Computed values

formula & symmetry & system & method & result \\
\hline
indium aluminum antimonide In$_2$AlSb$_3$ & I$\bar{4}$m2 & at a temperature of 600 K & r²SCAN+rVV10 & wavenumber below which vibrational modes carry 50% of the heat current 29 cm⁻¹; wavenumber below which vibrational modes carry 90% of the heat current 76 cm⁻¹ \\
barium cobalt niobium oxide BaCoNb$_2$O$_8$ & P$\bar{1}$ & at a temperature of 600 K & r²SCAN+U & wavenumber below which vibrational modes carry 50% of the heat current 65 cm⁻¹; wavenumber below which vibrational modes carry 90% of the heat current 622 cm⁻¹ \\
chromium tin oxide CrSnO$_4$ & P2$_1$/c & at a temperature of 600 K & r²SCAN+U & wavenumber below which vibrational modes carry 50% of the heat current 87 cm⁻¹; wavenumber below which vibrational modes carry 90% of the heat current 260 cm⁻¹ \\
DyMoO$_4$F & P2$_1$/c & at a temperature of 600 K & r2SCAN & wavenumber below which vibrational modes carry 50% of the heat current 48 cm⁻¹; wavenumber below which vibrational modes carry 90% of the heat current 762 cm⁻¹ \\
Sr3FeRhO6 & R-3c & at 600 K & r²SCAN+U & wavenumber below which vibrational modes carry 50% of the heat current 78 cm⁻¹; wavenumber below which vibrational modes carry 90% of the heat current 243 cm⁻¹ \\
magnesium cobalt gallium oxide MgCoGaO$_4$ & P4$_1$22 & at a temperature of 600 K & r²SCAN+U & wavenumber below which vibrational modes carry 50% of the heat current 95 cm⁻¹; wavenumber below which vibrational modes carry 90% of the heat current 198 cm⁻¹ \\
yttrium bismuth oxide YBiO$_3$ & R3c & at a temperature of 300 K & r2SCAN & wavenumber below which vibrational modes carry 50% of the heat current 41 cm⁻¹; wavenumber below which vibrational modes carry 90% of the heat current 164 cm⁻¹ \\
Sr5CaO6 & C2/m & at 300 K & r2SCAN & wavenumber below which vibrational modes carry 50% of the heat current 53 cm⁻¹; wavenumber below which vibrational modes carry 90% of the heat current 137 cm⁻¹ \\
Ba3MgRu2O9 & P-3m1 & at 600 K & r2SCAN & wavenumber below which vibrational modes carry 50% of the heat current 62 cm⁻¹; wavenumber below which vibrational modes carry 90% of the heat current 204 cm⁻¹ \\
Ga$_2$Al$_2$GeO$_8$ & C2/m & at a temperature of 600 K & r2SCAN & wavenumber below which vibrational modes carry 50% of the heat current 97 cm⁻¹; wavenumber below which vibrational modes carry 90% of the heat current 262 cm⁻¹ \\
DyBi$_2$O$_4$I & P4/mmm & at a temperature of 600 K & r2SCAN & wavenumber below which vibrational modes carry 50% of the heat current 63 cm⁻¹; wavenumber below which vibrational modes carry 90% of the heat current 306 cm⁻¹ \\
Mn$_2$(SO$_4$)$_3$ & R$\bar{3}$ & at a temperature of 600 K & r²SCAN+U & wavenumber below which vibrational modes carry 50% of the heat current 47 cm⁻¹ \\
barium strontium rhodium oxide BaSrRhO$_3$ & C2/m & at a temperature of 300 K & r2SCAN & wavenumber below which vibrational modes carry 50% of the heat current 57 cm⁻¹; wavenumber below which vibrational modes carry 90% of the heat current 198 cm⁻¹ \\
MnAlO(PO$_4$) & P2$_1$/c & at a temperature of 300 K & r²SCAN+U & wavenumber below which vibrational modes carry 50% of the heat current 59 cm⁻¹; wavenumber below which vibrational modes carry 90% of the heat current 185 cm⁻¹ \\
HfSnO3 & R-3 & at 300 K & r²SCAN+rVV10 & wavenumber below which vibrational modes carry 50% of the heat current 34 cm⁻¹; wavenumber below which vibrational modes carry 90% of the heat current 89 cm⁻¹ \\
La4NiCo3O12 & P-1 & at 300 K & r²SCAN+U & wavenumber below which vibrational modes carry 50% of the heat current 58 cm⁻¹; wavenumber below which vibrational modes carry 90% of the heat current 246 cm⁻¹ \\
Sr2LuIrO6 & P21/c & at 600 K & r2SCAN & wavenumber below which vibrational modes carry 50% of the heat current 57 cm⁻¹; wavenumber below which vibrational modes carry 90% of the heat current 173 cm⁻¹ \\
ordered Ba$_{0.2}$Ca$_{0.8}$Te & C2/m & at a temperature of 600 K & r²SCAN+rVV10 & wavenumber below which vibrational modes carry 50% of the heat current 40 cm⁻¹; wavenumber below which vibrational modes carry 90% of the heat current 82 cm⁻¹ \\
Au-Al compound AuAl & P2$_1$/m & at a temperature of 300 K & r2SCAN & wavenumber below which vibrational modes carry 50% of the heat current 37 cm⁻¹; wavenumber below which vibrational modes carry 90% of the heat current 82 cm⁻¹ \\
thulium nitride TmN & Fm$\bar{3}$m & at a temperature of 600 K & r2SCAN & wavenumber below which vibrational modes carry 50% of the heat current 116 cm⁻¹; wavenumber below which vibrational modes carry 90% of the heat current 351 cm⁻¹ \\
Ti-W compound Ti$_3$W & Fm$\bar{3}$m & at a temperature of 600 K & r2SCAN & wavenumber below which vibrational modes carry 50% of the heat current 76 cm⁻¹; wavenumber below which vibrational modes carry 90% of the heat current 181 cm⁻¹ \\
DySCl & P2$_1$/c & at a temperature of 300 K & r2SCAN & wavenumber below which vibrational modes carry 50% of the heat current 47 cm⁻¹; wavenumber below which vibrational modes carry 90% of the heat current 209 cm⁻¹ \\
ilmenite-type NiMnO3 & R-3 & at 300 K & r²SCAN+U & wavenumber below which vibrational modes carry 50% of the heat current 91 cm⁻¹; wavenumber below which vibrational modes carry 90% of the heat current 190 cm⁻¹ \\
cadmium vanadium oxide CdVO$_3$ & Pnma & at a temperature of 300 K & r²SCAN+U & wavenumber below which vibrational modes carry 50% of the heat current 50 cm⁻¹; wavenumber below which vibrational modes carry 90% of the heat current 357 cm⁻¹ \\